Computed values

Pb(001) deposited on Ti-terminated Ti2GaC(0001) (211 MAX structure) | r2SCAN+rVV10 | work of separation: 2.57 J/m² | work of adhesion (at most twice the metal's surface energy): 0.93 J/m² | contact angle: 0 degrees | spacing: 2.38 Å
cubic Li3NbO4(110) deposited on cubic NbRuSb(110) | r2SCAN+rVV10 | work of separation: 0.962 J/m² | shortest distance across: 1.97 Å | interface dipole: -0.939 eV
orthorhombic BeAl2O4(101) deposited on cubic GaP(100) | r2SCAN+rVV10 | work of separation: 1.32 J/m² | shortest distance across: 1.95 Å | interface dipole: -1.02 eV
cubic Ca2Ta2O7(100) deposited on monoclinic La2SiO5(100) | r2SCAN+rVV10 | work of separation: 1.64 J/m² | shortest distance across: 1.97 Å | interface dipole: 1.24 eV